Compound; Space group; System; Theory; Remark; Result; experiment
tetragonal TiMnSb; P4/nmm, #129; -; r2SCAN; -; K0 87 GPa; -
YIn2AlS6; C2/c; -; r2SCAN+rVV10; -; "highest lattice vibrational frequency 504 1/cm; frequency of the highest longitudinal optical (LO) mode at the Γ point 504 1/cm; mean vibrational frequency 214 1/cm; ΘD from the first moment of the phonon DOS 410 K; largest frequency gap in the phonon band structure 45 1/cm; zero-point energy correction 39.8 meV per atom"; -
tetragonal Ra2PdO4; I4/mmm, #139; -; r2SCAN; -; "spectral width of the hyperbolic regime 0.62 eV; mean ε2 over 800–2500 nm (interband only, no Drude term) 2.8"; -
triclinic Ca12Ga8Al3Si12AsN36; P1, #1; -; HSE06; -; calculated band gap Eg 3.6 eV; -
monoclinic Ca2Pt2InSn3; Cm, #8; -; r2SCAN; -; "Drude plasma energy ħΩ_p 4.10 eV; rms band velocity at the Fermi level 6.73 ×10⁵ m/s; product of resistivity and mean free path 21.2 ×10⁻¹⁶ Ω m²; min. plasma freq. 3.74 eV; maximum plasma energy ħω_p 4.29 eV; ρλ product along the best axis 19.1 ×10⁻¹⁶ Ω m²"; -
Ba2Zn2Sb2O; P63/mmc; -; r2SCAN+rVV10; -; "one-dimensional r.m.s. amplitude of vibration of barium atoms at 0 K 0.039 Å; one-dimensional r.m.s. amplitude of vibration of zinc atoms at 0 K 0.046 Å; one-dimensional r.m.s. amplitude of vibration of antimony atoms at 0 K 0.038 Å; one-dimensional r.m.s. amplitude of vibration of oxygen atoms at 0 K 0.061 Å"; -
BaBi2O4; C2/m; -1.2% biaxial strain in the (100) plane; HSE06+D3(BJ); -; calculated band gap Eg 3.7 eV; -
monoclinic In3Al2AsSb4; C2, #5; (100) facet, 9.9-Å-thick slab; HISS; -; calculated minimum direct band gap 1.474 eV; -
orthorhombic BaAu2SnS4; I222, #23; -; r2SCAN+rVV10; -; "hydrostatic pressure coefficient of the energy gap -134 meV/GPa; calculated band gap volume deformation potential 4.57 eV; calculated dE_g^dir/d ln V 4.53 eV; B 34.1 GPa"; -
tetragonal Na2CuTaS4; I-42m, #121; -; HSEsol; -; lowest ω_opt(Γ) (< 0 if imaginary) 63.18 1/cm; -
amorphous Sn–In–O (23 at.% Sn, 12.4 at.% In and 64.6 at.% O); -; -; r2SCAN with HSE06's shift; a learned potential made the glass; refractive index at 633 nm 2.097; -
NbMoSe5; P21/m; -; r2SCAN+rVV10; -; "Nb 4d orbital occupancy per atom 4.1; Mo 4d orbital occupancy per atom 5.1; barycentre of the filled part of the Mo 4d band referenced to the Fermi energy -3.17 eV; Se 4p orbital occupancy per atom 4.2; barycentre of the filled part of the Se 4p band referenced to the Fermi energy -3.92 eV"; -
monoclinic NaGaCr2O8; C2/m, #12; biaxially strained by +2.4% in the (100) plane; r2SCAN0; -; calculated band gap Eg 4.5 eV; -
YPd3Sb2; C2/m; -; r2SCAN; -; density of states at the Fermi level 0.35 per eV per atom; -
UMn2Ge2; I4/mmm; -; r2SCAN; -; "size of the spin moment per uranium atom with spin-orbit interaction included 2.37 μB; size of the spin moment per manganese atom with spin-orbit interaction included 3.53 μB"; -
Sr2RuGa; R3m; -; SOGGA11; -; electronic density of states near the Fermi level (within about 0.4 eV) 0.692 states/eV per atom; -
tetragonal MgZnSe2; I-42d, #122; interchange of one Mg atom and one Zn atom, charge: 0; r2SCAN+rVV10; -; energy required to interchange two atoms on nearby lattice sites 0.02 eV; -
monoclinic C10H6CuN4O4; P21/c, #14; -; r2SCAN+rVV10 shifted to the HSE06 gap; -; "refractive index n for 589 nm light polarised at 28° to the c axis 1.53; nb(589 nm) 1.95; principal refractive index at 589 nm (29° from a) 2.03"; -
tetragonal Mn4FePtNi4; P4mm, #99; -; r2SCAN; -; "electronic density of states near the Fermi level (within about 0.2 eV) 0.557 states/eV per atom; spin polarization near the Fermi level -51.87 %; maximum local spin moment 3.749 μB"; -
tetragonal SrPtAl; P4/nmm, #129; -; r2SCAN; -; formation energy from the elements -0.9 eV atom⁻¹; -
monoclinic SrCaI2Br2; C2/m, #12; -; r2SCAN+rVV10 shifted to the HSE06 gap; -; "optical absorption edge at 1 μm⁻¹ (direct transitions only) 5.20 eV; calculated E_onset − Eg 0.29 eV; optical absorption edge at 10 μm⁻¹ (direct transitions only) 5.56 eV; direct-transition absorption coefficient α(589 nm) 0.00 per μm; ideal solar conversion efficiency of a 0.5 micron thick PV cell without phonon-assisted absorption 0.0 %"; -
cubic Mg7Au; Fm-3m, #225; neutral Au-on-Mg antisite defect (next to 2 Au and 10 Mg), 64-atom host supercell, Au-rich regime; r2SCAN; -; E_f -1.3 eV; -
trigonal TiV8W3; P3m1, #156; -; r2SCAN; -; "ε′(633 nm) 4.4; ε″(633 nm) 36"; -
tetragonal Rb3SF; P4/mbm, #127; -; r2SCAN+rVV10; -; "sulfur electric field gradient (Vzz) 2.14 ×10²¹ V/m²; EFG asymmetry (S) 0.39; S quadrupolar coupling constant CQ (absolute value) 3.58 MHz; maximum sulfur nuclear quadrupole resonance (NQR) frequency 1.84 MHz; fluorine electric field gradient (Vzz) -0.25 ×10²¹ V/m²; EFG asymmetry (F) 0.00"; -
trigonal Au6GeBi2; P-3m1, #164; -; r2SCAN; -; formation energy from the elements 0.1 eV atom⁻¹; -
orthorhombic Sc3CoSi2; Pnma, #62; -; r2SCAN; -; "cobalt electric field gradient (Vzz) 11.0 ×10²¹ V/m²; EFG asymmetry (Co) 0.13; Co quadrupolar coupling constant CQ (absolute value) 112 MHz; maximum cobalt nuclear quadrupole resonance (NQR) frequency 23.9 MHz"; -
tetragonal Ba2Sr2P2O; I4/mmm, #139; -; r2SCAN+rVV10; -; energy separation between the two highest valence bands 0.00 eV; -
orthorhombic PbInBr2Cl; Cmcm, #63; -; r2SCAN+rVV10; -; "electron mass parallel to the a-axis 0.25 m_e; me* along b 0.47 m_e; electron effective mass me* along the c direction 2.1 m_e"; -
HfSiO4; P4/nbm; -; HSE06; -; calculated band gap Eg 5.8 eV; HfSiO4 (amorphous): band gap = 6.0 eV
orthorhombic Nb3Sb5O15; Pnc2, #30; -; r2SCAN+rVV10; -; "crystallographic density Dx 5.64 g/cm³; energy relative to competing phases 59 meV per atom; E_coh 5.44 eV atom⁻¹"; -
monoclinic RbNdP4O12; C2/c, #15; 600 K; r2SCAN; -; "intragrain lattice thermal conductivity along a for a grain size of 100 nm 0.96 W/(m·K); b-axis κph within one 100 nm crystallite 0.92 W/(m·K); phonon thermal conductivity in the c direction inside one 100 nm grain 0.82 W/(m·K)"; -
orthorhombic NaLaGa4S8; Fddd, #70; -; HSE06; -; "calculated lowest direct bandgap 3.22 eV; calculated band gap in the presence of spin-orbit coupling 3.22 eV"; -